First-principles data

Formula, Space group, Theory, Net moment per formula unit [μB]
NiFe2O4, "R3m, no. 160", PBE+U, 5.00